Calculated properties

BaVSi2O7 (Cmcm), at 600 K by r2SCAN+U => median speed (heat carriers along the best direction) 2.7 km/s, median lifetime (heat carriers along the best direction) 3.5 ps